Simulation summary

## CuHg2GaSe3S [Cm]
HISS+SOC results
cell volume V: 386.7 Å³
number of formula units Z: 2

## Br1 Mn2 N1 [P4/mmm]
r2SCAN+rVV10 results
cell volume V: 69.12 Å³
number of atoms in the cell: 4

## Mo2 Ti1 [P-3m1]
PBEsol results
cell volume V (3 atoms): 45.98 Å³

## MgHgZn2S4 [I-42m]
r2SCAN results
cell volume V: 348.0 Å³
number of formula units Z: 2

## Mg1 Sc2 Sn2 [P4/mbm]
PBEsol results
cell volume V (10 atoms): 227.0 Å³
volume per atom: 22.70 Å³

## Au1 Ba1 Sn1 [Cmcm]
PET-MAD-S 1.6 (machine-learned potential) results
cell volume V (12 atoms): 380.3 Å³

## CuCr₂O₇·2H₂O [P2₁/c]
r2SCAN+rVV10 results
cell volume V: 674.6 Å³
number of atoms in the cell: 64

## C2 Ge1 Mg1 Zr4 [P-6m2]
PBEsol results
cell volume V (8 atoms): 139.3 Å³
volume per atom: 17.41 Å³

## Ba1 Bi1 Rb1 Se1 Sn1 Te4 [Cmc2₁]
r2SCAN+rVV10 results
cell volume V: 1326 Å³
number of atoms in the cell: 36

## Cu2BeSiSe4 [Pc]
r2SCAN results
cell volume V (16 atoms): 315.0 Å³

## Al1 Be2 Sb1 Te2 [Cmc2₁]
r2SCAN+rVV10 results
cell volume V (Z = 4): 589.4 Å³

## Ba1 Li2 S2 [I4/mmm]
r2SCAN results
cell volume V: 203.3 Å³
number of atoms in the cell: 10

## Cu1 Mo1 O3 [P-1]
r2SCAN results
cell volume V (Z = 4): 264.6 Å³

## Ta3WC4 [Pm-3m]
r2SCAN+D3(BJ)+SOC results
cell volume V (8 atoms): 86.41 Å³

## Cd1 Ni1 O4 Zn2 [Cm]
SevenNet-l3i5 (machine-learned potential) results
cell volume V: 214.7 Å³
number of atoms in the cell: 16

## Br16 Cd3 Mg1 Sb8 Si2 [P3m1]
rev-vdW-DF2 results
cell volume V: 993.9 Å³
number of formula units Z: 1